Task: estimate the PBEsol result for Zn$_{2}$Be [I4/mmm, no. 139].
Answer: conventional cell volume 72.33 Å³ and number of atoms in the cell 6

Task: estimate the r2SCAN result for Bi$_{2}$ScLi$_{3}$ [P$\bar{3}$m1, no. 164].
Answer: unit cell volume (6 atoms) 126.6 Å³ and volume per atom 21.10 Å³

Q: What does PBEsol give for PbMnRb$_{2}$S$_{4}$ [I$\bar{4}$2m, no. 121] (remark: not the ground state; doubtful: it relaxed to a cell whose proportions differ from the given one's by over 8%)?
A: The conventional cell volume is 434.8 Å³, the number of atoms in the cell is 16 and the volume per atom is 27.18 Å³.

Task: estimate the MACE-MPA-0 (machine-learned potential) result for Ta$_{2}$HfO$_{6}$ [P$\bar{3}$m1, no. 164] (remark: doubtful: it relaxed to a cell whose proportions differ from the given one's by over 8%).
Answer: conventional cell volume 95.24 Å³ and number of formula units Z 1

Q: What does PET-OMat-S+D3(BJ) (machine-learned potential) give for CdZn2TeSe2 [P3m1]?
A: The unit-cell volume is 159.1 Å³, the number of formula units Z is 1 and the volume per atom is 26.51 Å³.

Q: What does r2SCAN give for Au$_{2}$PSe$_{4}$ [I$\bar{4}$2m, no. 121]?
A: The volume of the unit cell (Z = 2) is 355.9 Å³.

Q: What does r2SCAN give for ZnTiAg2 [Fm-3m]?
A: The cell volume V (Z = 4) is 257.1 Å³.

Task: estimate the HSE03 result for InTl$_{2}$Mo$_{3}$Hf$_{6}$ [Cmmm, no. 65].
Answer: cell volume V (24 atoms) 485.6 Å³

Task: estimate the PBEsol result for Nb$_{2}$ZrN [P4/nmm, no. 129].
Answer: cell volume V (8 atoms) 119.9 Å³

Task: estimate the rigid-ion Morse (force field) result for Ti$_{2}$Mg$_{2}$SrO$_{7}$ [Cm, no. 8].
Answer: unit-cell volume 561.8 Å³, number of atoms in the cell 48 and volume per atom 11.70 Å³

Task: estimate the PBE result for Sm$_{2}$O$_{2}$Te [I4/mmm, no. 139].
Answer: volume of the unit cell (Z = 2) 207.2 Å³

Q: What does PET-OMat-S (machine-learned potential) give for wurtzite MgSe [P63mc]?
A: The volume of the conventional unit cell is 107.8 Å³, the number of atoms in the cell is 4 and the volume per atom is 26.95 Å³.